orthorhombic Be1 Ca1 Cd1 F4 O4 S1 [No. 51] / DFT (r2SCAN) / unit-cell volume (Z = 2) 314.6 Å³